| formula | symmetry | case | theory | remark | result |
|---|---|---|---|---|---|
| rock-salt CaO | - | Ca vacancy, in the growth that favours it most | r2SCAN with HSE06 band edges | - | formation energy with Fermi level at valence band top (charge +2) 4.14 eV; formation energy with Fermi level at valence band top (charge +1) 4.24 eV; formation energy with Fermi level at valence band top (charge -1) 4.59 eV; formation energy with Fermi level at valence band top (charge -2) 6.03 eV |
| Bi25VO40 | C2, no. 5 | O vacancy, site 4c at 0.14 0.89 0.99, in the growth that favours it most | r2SCAN with HSE06 band edges | further charges may be stable | formation energy with Fermi level at valence band top (charge +2) -3.91 eV; formation energy with Fermi level at valence band top (charge 0) 1.32 eV |
| Ba2HfSe2S2 | I4/mmm | La on Ba's site, in the growth that favours it most | r2SCAN+rVV10 with HSE06 band edges | - | formation energy with Fermi level at valence band top (charge +1) -1.49 eV; formation energy with Fermi level at valence band top (charge 0) -0.09 eV |
| ordered CdTe0.75S0.25 | Pmm2, no. 25 | Te vacancy, site 1c at 0.5 0 0.27, in the growth that favours it most | r2SCAN+rVV10 with HSE06 band edges | further charges may be stable | formation energy with Fermi level at valence band top (charge +2) 0.13 eV; formation energy with Fermi level at valence band top (charge 0) 1.74 eV |
| AgCu2SbS4 | I-42m, no. 121 | S interstitial, in the growth that favours it most | r2SCAN with HSE06 band edges | further charges may be stable | formation energy with Fermi level at valence band top (charge 0) 1.57 eV; formation energy with Fermi level at valence band top (charge -2) 3.60 eV |
| ordered Mg0.5Cd0.5O | R-3m, no. 166 | Li replacing Cd, in the growth that favours it most | r2SCAN with HSE06 band edges | - | formation energy with Fermi level at valence band top (charge +1) 1.02 eV; formation energy with Fermi level at valence band top (charge 0) 1.29 eV; formation energy with Fermi level at valence band top (charge -1) 1.90 eV |
| hafnon (HfSiO4) | - | P interstitial defect, in the growth that favours it most | r2SCAN with HSE06 band edges | further charges may be stable | formation energy with Fermi level at valence band top (charge +4) -6.11 eV; formation energy with Fermi level at valence band top (charge +3) -3.87 eV; formation energy with Fermi level at valence band top (charge 0) 7.78 eV; formation energy with Fermi level at valence band top (charge -1) 11.74 eV |
| In2AlN3 | Cmc21 | N vacancy, site 8b at 0.15 0.18 0.6, in equilibrium with the phases into which the crystal would decompose | r2SCAN with HSE06 band edges | - | formation energy with Fermi level at valence band top (charge +3) -0.76 eV; formation energy with Fermi level at valence band top (charge +2) -0.42 eV; formation energy with Fermi level at valence band top (charge +1) 0.02 eV; formation energy with Fermi level at valence band top (charge 0) 2.06 eV |
| Li2ScIO6 | R3, no. 146 | O interstitial, in equilibrium with the phases into which the crystal would decompose | r2SCAN with HSE06 band edges | - | formation energy with Fermi level at valence band top (charge 0) 2.53 eV; formation energy with Fermi level at valence band top (charge -1) 6.39 eV; formation energy with Fermi level at valence band top (charge -2) 9.51 eV |
| inverse spinel Mg2SnO4 | Imma | Cl on O's site, site 8h at 0 0.02 0.24, in the growth that favours it most | r2SCAN with HSE06 band edges | further charges may be stable | formation energy with Fermi level at valence band top (charge +1) -1.62 eV; formation energy with Fermi level at valence band top (charge -1) 7.72 eV |
| kesterite Ag2ZnSiSe4 | - | Zn on the Si site, in the growth that favours it most | r2SCAN with HSE06 band edges | further charges may be stable | formation energy with Fermi level at valence band top (charge +1) 2.04 eV; formation energy with Fermi level at valence band top (charge -1) 1.97 eV; formation energy with Fermi level at valence band top (charge -2) 3.06 eV |
| Ca6SnO8 | Fm-3m, no. 225 | Tb replacing Ca, in the growth that favours it most | r2SCAN with HSE06 band edges | further charges may be stable | formation energy with Fermi level at valence band top (charge +1) -2.80 eV |
| Zr3GeO8 | I-42m | interstitial H, in the growth that favours it most | r2SCAN with HSE06 band edges | - | formation energy with Fermi level at valence band top (charge +1) -1.75 eV; formation energy with Fermi level at valence band top (charge -1) 6.64 eV |
| SrSnV2O8 | C2/c, no. 15 | Al replacing Sn, in the growth that favours it most | r2SCAN with HSE06 band edges | - | formation energy with Fermi level at valence band top (charge -1) 3.10 eV |
| ScAsS3 | Pnma, no. 62 | F replacing S, site 4c at 0.49 0.25 0.62, in the growth that favours it most | r2SCAN+rVV10 with HSE06 band edges | - | formation energy with Fermi level at valence band top (charge +1) -0.54 eV; formation energy with Fermi level at valence band top (charge 0) 1.02 eV |
| HgCd2O3 | R-3m | F on O's site, site 3b at 0 0 0.5, in equilibrium with the phases into which the crystal would decompose | r2SCAN with HSE06 band edges | further charges may be stable | formation energy with Fermi level at valence band top (charge +1) -1.26 eV |
| orthorhombic CaTiO3 | Pnma, no. 62 | O interstitial, in the growth that favours it most | r2SCAN with HSE06 band edges | By its imaginary polar vibration the perfect crystal would distort at 0 K, and these numbers are for the undistorted form | formation energy with Fermi level at valence band top (charge +2) 0.96 eV; formation energy with Fermi level at valence band top (charge +1) 1.86 eV; formation energy with Fermi level at valence band top (charge 0) 2.87 eV; formation energy with Fermi level at valence band top (charge -1) 5.96 eV; formation energy with Fermi level at valence band top (charge -2) 8.12 eV |
| Zn3TeS2 | Cc | Ni on Zn's site, site 4a at 0.04 0.4 0.03, in the growth that favours it most | r2SCAN with HSE06 band edges | - | formation energy with Fermi level at valence band top (charge +2) 0.69 eV; formation energy with Fermi level at valence band top (charge +1) 0.32 eV; formation energy with Fermi level at valence band top (charge 0) 0.47 eV; formation energy with Fermi level at valence band top (charge -1) 2.17 eV; formation energy with Fermi level at valence band top (charge -2) 5.06 eV |
| BaCuSi2P3 | P2_1/m, no. 11 | Ba vacancy, in the growth that favours it most | r2SCAN with HSE06 band edges | further charges may be stable | formation energy with Fermi level at valence band top (charge -2) 3.14 eV |
| Mg2Sn2As3P | C2, no. 5 | Mg vacancy, in the growth that favours it most | r2SCAN+rVV10 with HSE06 band edges | - | formation energy with Fermi level at valence band top (charge +2) 1.58 eV; formation energy with Fermi level at valence band top (charge +1) 1.83 eV; formation energy with Fermi level at valence band top (charge 0) 2.38 eV; formation energy with Fermi level at valence band top (charge -1) 3.19 eV; formation energy with Fermi level at valence band top (charge -2) 3.77 eV |
| ZrSnS3 | Pnma, no. 62 | S interstitial, in the growth that favours it most | r2SCAN+rVV10 with HSE06 band edges | further charges may be stable | formation energy with Fermi level at valence band top (charge 0) 1.69 eV; formation energy with Fermi level at valence band top (charge -1) 3.06 eV; formation energy with Fermi level at valence band top (charge -2) 3.98 eV |
| Na2PdO2 | Immm, no. 71 | Pd vacancy, in the growth that favours it most | r2SCAN with HSE06 band edges | further charges may be stable | formation energy with Fermi level at valence band top (charge +1) 2.89 eV; formation energy with Fermi level at valence band top (charge 0) 2.18 eV; formation energy with Fermi level at valence band top (charge -1) 3.14 eV; formation energy with Fermi level at valence band top (charge -2) 5.27 eV |
| Bi2O2Se | C2/c, no. 15 | O interstitial, in the growth that favours it most | r2SCAN+rVV10 with HSE06 band edges | - | formation energy with Fermi level at valence band top (charge +2) -0.50 eV; formation energy with Fermi level at valence band top (charge +1) 0.37 eV; formation energy with Fermi level at valence band top (charge 0) 0.74 eV; formation energy with Fermi level at valence band top (charge -1) 2.29 eV; formation energy with Fermi level at valence band top (charge -2) 3.02 eV |
| BaSiN2 | Cmce, no. 64 | K replacing Ba, in the growth that favours it most | r2SCAN with HSE06 band edges | further charges may be stable | formation energy with Fermi level at valence band top (charge 0) 1.41 eV; formation energy with Fermi level at valence band top (charge -1) 1.76 eV |